Calculations on Na4Sc3NpSe8 (R-3m) with DFT (r2SCAN) yield a maximum local spin magnetic moment μ_spin within a sphere of 3.66 Bohr magnetons.
Calculations on Sc4AsSb2Bi (P2/m) (-3.6% biaxial strain in the (001) plane, other dimensions held) with DFT (r2SCAN) yield a lowest q = 0 optical phonon frequency ν_opt (minus sign if imaginary) of 73.48 cm-1.